DFT results

* manganese oxide (MnO2) in #186: r2SCAN+U+rVV10 electron DOS effective mass 2.0 m_e, effective DOS N_c (T = 300 K) 7.1e+19 cm⁻³, energy offset of the next same-spin conduction band 0.37 eV, separation between the spin-up and spin-down conduction band minima 0.63 eV, m_h 4.7 m_e, density of states effective mass of holes 13 m_e
* Y3Pt4Ge6 in P21/m, neutral Y vacancy, site 2e at 0.77 0.25 0.06, Y-rich: DFT-r2SCAN formation energy E_f 3.5 eV
* K2AgAu in Amm2: DFT-r2SCAN formation energy from the elements -0.1 eV/atom
* Ti-Au compound TiAu in #123, (0 0 1) surface plane, Au termination above Ti: DFT-r2SCAN electron work function 4.3 eV
* YCoC in P42/mmc: PBEsol+SOC density of states N(E) averaged over approximately E_F ± 0.4 eV 0.694 states/eV per atom, highest spin magnetic moment among all atomic sites 0.436 μB, maximum absolute local orbital moment 0.014 μB
* SrCa4O5 in R-3m: DFT-r2SCAN B_0 111 GPa
* barium yttrium selenide (BaYSe2) in #160: r2SCAN+rVV10 resistivity–mean free path product along the worst axis 34.4 ×10⁻¹⁶ Ω m²
* yttrium nitride (Y6N7) in #123: DFT-r2SCAN volume 14 Å3/atom